First-principles data

Task: estimate the r2SCAN+rVV10 shifted to the HSE06 gap result for triclinic C22H28I4N4O2PtS2 [P-1, triclinic].
Answer: long-wavelength refractive index 2.07, electronic dielectric constant 4.30, RI at 589 nm 2.35, Δn (long-wavelength limit) 0.547, Δn at 589 nm 1.001 and direct absorption onset at α = 1 μm⁻¹ 2.55 eV

Task: estimate the r2SCAN shifted to the HSE06 gap result for Na4PaU3N8 [R-3m].
Answer: long-wavelength refractive index 2.38, electronic dielectric constant 5.65, RI at 589 nm 2.48, Δn (long-wavelength limit) 0.415, Δn at 589 nm 0.464 and direct absorption onset at α = 1 μm⁻¹ 2.76 eV

Q: What does r2SCAN+rVV10 shifted to the HSE06 gap give for tetragonal Np(BH4)4 [P42/nmc, tetragonal]?
A: The long-wavelength refractive index is 1.62, the electronic dielectric constant is 2.61, the RI at 589 nm is 1.64, the Δn (long-wavelength limit) is 0.013, the Δn at 589 nm is 0.014 and the V-number is 45.

Q: What does r2SCAN shifted to the HSE06 gap give for tetragonal V4Co5As5 [I-4, tetragonal]?
A: The long-wavelength refractive index is 4.29, the electronic dielectric constant is 18.4, the RI at 589 nm is 5.93, the Δn (long-wavelength limit) is 0.012, the Δn at 589 nm is 0.122 and the direct absorption onset at α = 1 μm⁻¹ is 1.94 eV.

Q: What does r2SCAN shifted to the HSE06 gap give for rhombohedral Ag3HS2 [R-3m, rhombohedral]?
A: The long-wavelength refractive index is 2.48, the electronic dielectric constant is 6.16, the RI at 589 nm is 2.67, the Δn (long-wavelength limit) is 0.254, the Δn at 589 nm is 0.359 and the direct absorption onset at α = 1 μm⁻¹ is 3.15 eV.

Q: What does r2SCAN shifted to the HSE06 gap give for orthorhombic Ca2SiS4 [Fddd, orthorhombic]?
A: The long-wavelength refractive index is 2.09, the electronic dielectric constant is 4.36, the RI at 589 nm is 2.16, the Δn (long-wavelength limit) is 0.017, the Δn at 589 nm is 0.019 and the V-number is 23.

Q: What does r2SCAN shifted to the HSE06 gap give for triclinic Ag7AlF12 [P-1, triclinic]?
A: The long-wavelength refractive index is 2.52, the electronic dielectric constant is 6.37, the Δn (long-wavelength limit) is 1.158, the Δn at 589 nm is 0.524 and the direct absorption onset at α = 1 μm⁻¹ is 1.19 eV.

Task: estimate the r2SCAN shifted to the HSE06 gap result for LiSr2CoN2 [P42/mnm].
Answer: long-wavelength refractive index 2.52, electronic dielectric constant 6.36, RI at 589 nm 3.17, Δn (long-wavelength limit) 0.025, Δn at 589 nm 0.220 and direct absorption onset at α = 1 μm⁻¹ 1.72 eV

Task: estimate the r2SCAN shifted to the HSE06 gap result for tetragonal AgPbSeF [P4/nmm, tetragonal].
Answer: long-wavelength refractive index 2.85, electronic dielectric constant 8.15, RI at 589 nm 3.41, Δn (long-wavelength limit) 0.274, Δn at 589 nm 0.693 and direct absorption onset at α = 1 μm⁻¹ 2.38 eV

Task: estimate the r2SCAN+rVV10 shifted to the HSE06 gap result for monoclinic C6H4N2O7U [C2, monoclinic].
Answer: long-wavelength refractive index 1.71, electronic dielectric constant 2.92, RI at 589 nm 1.74, Δn (long-wavelength limit) 0.163, Δn at 589 nm 0.187 and V-number 27

Q: What does r2SCAN+U+rVV10 shifted to the HSE06 gap give for RbNiAsBr6 [P312]?
A: The long-wavelength refractive index is 2.06, the electronic dielectric constant is 4.24, the RI at 589 nm is 2.16, the Δn (long-wavelength limit) is 0.071, the Δn at 589 nm is 0.093 and the V-number is 13.

Task: estimate the r2SCAN shifted to the HSE06 gap result for rhombohedral RbCeON [R3m, rhombohedral].
Answer: long-wavelength refractive index 2.24, electronic dielectric constant 5.01, RI at 589 nm 2.39, Δn (long-wavelength limit) 0.299, Δn at 589 nm 0.392 and V-number 8.9

Task: estimate the r2SCAN shifted to the HSE06 gap + spin-orbit coupling result for tetragonal Na2Pa2O5Cl2 [I4/mmm, tetragonal].
Answer: long-wavelength refractive index 1.80, electronic dielectric constant 3.26, RI at 589 nm 1.84, Δn (long-wavelength limit) 0.020, Δn at 589 nm 0.021 and V-number 34

Q: What does r2SCAN shifted to the HSE06 gap give for cubic Fr2RbYF6 [Fm-3m, cubic]?
A: The long-wavelength refractive index is 1.50, the electronic dielectric constant is 2.26, the RI at 589 nm is 1.51, the V-number is 85, the direct absorption onset at α = 1 μm⁻¹ is 8.16 eV and the theoretical offset of the absorption onset above the band gap is 0.09 eV.

Task: estimate the r2SCAN shifted to the HSE06 gap + spin-orbit coupling result for rhombohedral Pb9(ClO4)2F16 [R-3, rhombohedral].
Answer: long-wavelength refractive index 1.80, electronic dielectric constant 3.22, RI at 589 nm 1.83, Δn (long-wavelength limit) 0.010, Δn at 589 nm 0.012 and V-number 35

Task: estimate the r2SCAN shifted to the HSE06 gap result for SrCrN2 [P21/c].
Answer: long-wavelength refractive index 3.54, electronic dielectric constant 12.5, Δn (long-wavelength limit) 2.113, Δn at 589 nm 2.467 and direct absorption onset at α = 1 μm⁻¹ 1.29 eV